r²SCAN+rVV10 run on Mo3Bi (P2/m) finished: volume of the unit cell = 1592 Å³, number of atoms in the cell = 80
HSE06 hybrid DFT run on KMgSbBr6 (P312) finished: unit cell volume = 321.5 Å³, number of formula units Z = 1